Computed values

Within r2SCAN, Cr5S8V (F-43m, #216) is found to have a highest magnetic moment on any atom of 3.36 μ_B, a magnetisation μ0M of 0.87 T and an energy by which FM order is favored over the best competing order of 52 meV per magnetic atom.
anti-Ruddlesden-Popper OSb2Sr4 (I4/mmm, #139) was studied in r2SCAN, where its net spin moment equals 0.00 μ_B/atom.
Ce2O6Zr (P-3m1, #164) was studied in r2SCAN (remark: without LO-TO splitting), where its maximum zone-center phonon frequency (no LO-TO splitting) equals 569 cm^-1.
Within an optimally tuned hybrid (PBE-based, with a spin-orbit correction), LN-type O3SnZn is found to have an offset of the lowest direct gap above the band gap, calculated with the optimally tuned hybrid of 0.00 eV.
AlGaN2 (I-42d, #122) was studied in PET-OMAD-S (machine-learned potential), where its compression modulus equals 188 GPa.
alpha-Sn (Fd-3m, #227) (-1% (001) biaxial strain) was studied in LDA, where its density of states within about 0.2 eV of the Fermi energy equals 0.050 states/eV per atom, its energy difference ΔE with respect to the unstrained lattice equals 1.425 meV/atom and its average in-plane stress (tensile positive) equals -0.693 GPa.
Within PBEsol, CdZn2SSe2 (I-4m2) is found to have an E_f of -0.65 eV per atom.
Within HSE06, Mg3SSeTe (P2_1, #4) is found to have a calculated band-gap energy of 3.60 eV.
α-Al2O3 (R-3c) was studied in r2SCAN, where its ion-clamped dielectric constant (r²SCAN) equals 3.06. In experiments on Al2O3 (R-3c), the electronic permittivity is 3.1 (single crystal, 300 K).
Al2LuPt2 (I4/mmm, #139) was studied in r2SCAN, where its net spin moment equals 0.00 μ_B/atom.
Within PBEsol, rock-salt FK is found to have an isotropic shear modulus μ (Hill approximation) of 18.45 GPa, a modulus of elasticity (Hill average) of 46.96 GPa, an elastic stiffness constant C11 of 73.18 GPa, an elastic stiffness constant C12 of 15.06 GPa, an elastic stiffness constant C44 of 13.50 GPa and a largest normal-mode wavenumber at the simulation cell's Brillouin-zone center of 204.4 cm^-1. In experiments on it, the shear modulus is 16 GPa, the Young's modulus is 41 GPa, the C11 is 65.6 GPa (single crystal, 300 K), the C12 is 14.9 GPa (rock salt, single crystal) and the C44 is 12.5 GPa (single crystal, 300 K).
Within PBEsol with the coupling to phonons, Bi3PbSc3Th (R3m, #160) is found to have a γ of 5.77 mJ/(mol K²).